According to DFT-r2SCAN, lithium copper bromide (Li3CuBr6) (space group R3, No. 146) (remark: another spin order may be lower) has a magnetic moment per formula unit of 2.0 μB. According to DFT-r2SCAN, magnesium iridium arsenide (Mg4Ir7As6) (space group Im-3m, No. 229) has a magnetic moment per formula unit of 0.00 μB. According to r²SCAN+U+rVV10, MnNbOF5·4H2O (space group P21) has a magnetic moment per formula unit of 0.00 μB. According to DFT-HSE06, K2Te (space group Fm-3m) has a magnetic moment per formula unit of 0.00 μB. According to DFT-HSE06, T2-MgAl2C2 has a magnetic moment per formula unit of 0.00 μB. At the DFT-r2SCAN level, barium hafnium oxide (BaHf15O31) (space group P1, No. 1) shows a magnetic moment per formula unit of 0.00 μB. According to DFT-r2SCAN, calcium copper silicide (Ca2Cu2Si3) (space group Cmcm, No. 63) has a magnetic moment per formula unit of 0.00 μB. At the DFT-PBEsol level, intermetallic Fe3Au (space group Pm-3m, No. 221) shows a magnetic moment per formula unit of 7.58 μB. At the r²SCAN+rVV10 level, ZnTeSeO5 (space group Cc, No. 9) shows a magnetic moment per formula unit of 0.00 μB. At the r²SCAN+D4 level, Ti3P2SI (space group P3m1, No. 156) (remark: the magnetic order is undecided) shows a magnetic moment per formula unit of 0.00 μB. At the DFT-r2SCAN level, PtCdSi (space group F-43m) shows a magnetic moment per formula unit of 0.00 μB. According to DFT-PBEsol, intermetallic Y2FeAl2Ga4 (space group I4/mmm, No. 139) (remark: another spin order may be lower) has a magnetic moment per formula unit of 1.47 μB. According to DFT (LDA), intermetallic Ta4RuCo4Ni (space group P4/mmm, No. 123) (remark: doubtful; another spin order may be lower) has a magnetic moment per formula unit of 1.08 μB. At the vdW-DF level, MnFePd6 (space group P4/mmm) shows a magnetic moment per formula unit of 8.71 μB. According to r²SCAN+rVV10, Zn3AsTe2 (space group Imm2, No. 44) has a magnetic moment per formula unit of 0.00 μB. At the DFT-PBE level, nickel bismuth tin oxide (NiBi2SnO6) (space group Cm, No. 8) (remark: not the ground state) shows a magnetic moment per formula unit of 1.98 μB.